Calculated properties

[HSE06] monoclinic MoO2 (P21/c, monoclinic): cell volume (Z = 4) = 130.9 Å³, volume per atom = 10.91 Å³
[LAK] In1 O2 S1 Y1 (P4mm, tetragonal): unit cell volume (Z = 1) = 91.17 Å³, volume per atom = 18.23 Å³
[PBE] ordered PtGe0.125Si0.875 (Cm, monoclinic): unit cell volume (32 atoms) = 498.2 Å³
[r2SCAN+U] O6 Ru3 Ti1 (R3, rhombohedral): cell volume V (hexagonal axes) = 312.9 Å³, number of formula units Z = 3, volume per atom = 10.43 Å³
[r2SCAN+D4] N2 Nb2 Sc1 (R-3m, rhombohedral): unit cell volume (hexagonal axes, Z = 3) = 187.9 Å³, volume per atom = 12.53 Å³
[r2SCAN+U+rVV10] Br6 K2 Ni1 (Fm-3m, cubic): volume of the unit cell = 1002 Å³, number of formula units Z = 4
[vdW-DF-cx] hexagonal NbB2: unit cell volume (3 atoms) = 27.60 Å³
[PBEsol] Cr1 O6 Sr2 Zr1 (P4/mmm, tetragonal): unit cell volume (10 atoms) = 126.4 Å³
[r2SCAN+D4] As2 Be3 (P63/mmc, hexagonal): unit cell volume (10 atoms) = 151.7 Å³
[optPBE-vdW] Al1 Cu1 Ir1 Ni1 (Pmmm, orthorhombic): conventional cell volume (Z = 1) = 51.45 Å³, volume per atom = 12.86 Å³
[PBE+D3] Ge2 Pb1 Sn1 (P3m1, trigonal): unit cell volume (Z = 1) = 125.6 Å³
[r2SCAN] Ni2In-type EuH2: unit cell volume = 75.36 Å³, number of formula units Z = 2
[vdW-DF-cx] MnS (R-3m): unit cell volume (hexagonal axes) = 96.98 Å³, number of atoms in the cell = 6
[optB88-vdW] C3 Hf2 Ti1 (I4/mmm, tetragonal): unit-cell volume (Z = 2) = 141.9 Å³
[r2SCAN] H2 Li2 P2 Zn3 (P42/nmc, tetragonal): volume of the conventional unit cell = 287.3 Å³, number of formula units Z = 2
[PBEsol] cubic perovskite SrFeO3 (Pm-3m): cell volume V = 54.54 Å³, number of atoms in the cell = 5